crystal & symmetry & method & remark & result \\
\hline
MnCr2C2 & Cmcm & r2SCAN meta-GGA & - & hull distance 68 meV/atom; atomisation energy per atom 5.04 eV atom⁻¹; total DOS at the Fermi energy 0.56 per eV per atom; bare Sommerfeld coefficient 6.55 mJ/(mol K²); mass per unit volume 6.69 g cm⁻³ \\
PtNi3 & Imm2 & r2SCAN meta-GGA & - & hull distance 74 meV/atom; atomisation energy per atom 4.93 eV atom⁻¹; total DOS at the Fermi energy 1.00 per eV per atom; bare Sommerfeld coefficient 9.40 mJ/(mol K²); mass per unit volume 12.82 g cm⁻³; SOC-corrected formation energy -0.016 eV atom⁻¹ \\
AuBa2Ge & P2_1/m & r2SCAN meta-GGA & - & hull distance 74 meV/atom; atomisation energy per atom 3.52 eV atom⁻¹; total DOS at the Fermi energy 0.62 per eV per atom; bare Sommerfeld coefficient 5.88 mJ/(mol K²); mass per unit volume 6.68 g cm⁻³; SOC-corrected formation energy -0.684 eV atom⁻¹ \\
glassy W-Y (47 at.% Y, balance W) & - & r2SCAN meta-GGA & a learned potential made the glass; the alloy has partly unmixed & D(EF) 0.94 per eV per atom; bare electronic specific heat coefficient 2.6 ×10⁻⁴ k_B/K per atom \\
PuFeCsS3 & P2_1/m & r2SCAN+rVV10 & - & hull distance 34 meV/atom; atomisation energy per atom 4.59 eV atom⁻¹; total DOS at the Fermi energy 0.12 per eV per atom; bare Sommerfeld coefficient 1.74 mJ/(mol K²); mass per unit volume 5.15 g cm⁻³; SOC-corrected formation energy -1.483 eV atom⁻¹ \\
LaErPdTe3 & P21/m & r2SCAN+rVV10 & 4f levels left out & hull distance 5 meV/atom; total DOS at the Fermi energy 0.03 per eV per atom; bare Sommerfeld coefficient 0.42 mJ/(mol K²); mass per unit volume 7.69 g cm⁻³; SOC-corrected formation energy -1.494 eV atom⁻¹ \\
SnFeLa4 & Immm & r2SCAN meta-GGA & - & hull distance 89 meV/atom; atomisation energy per atom 4.22 eV atom⁻¹; total DOS at the Fermi energy 0.85 per eV per atom; bare Sommerfeld coefficient 12.06 mJ/(mol K²); mass per unit volume 6.66 g cm⁻³; SOC-corrected formation energy -0.282 eV atom⁻¹ \\
orthorhombic perovskite ZnGeO3 & - & r2SCAN meta-GGA & - & 300 K volume 9.38 Å3/atom; mass density at room temperature 6.59 g cm⁻³; static-lattice bulk modulus 232 GPa; incompressibility at 0 K 224 GPa; incompressibility at room temperature 220 GPa; isobaric heat capacity at room temperature 95.0 J/(mol K) \\